Computed values

When TlGeSbO6 (No. 149) is calculated with DFT (r2SCAN), the theoretical density is 7.66 g/cc, the ΔE vs. competing phases is 1 meV per atom and the cohesive energy E_c is 4.27 eV per atom.
We ran MACE-MPA-0 (machine-learned potential) on α-GeTe (R3m) (remark: doubtful: it includes the strain energy of another functional's geometry) and found that its energy difference ΔE vs. the rock salt (B1) structure is -9.45 meV per atom.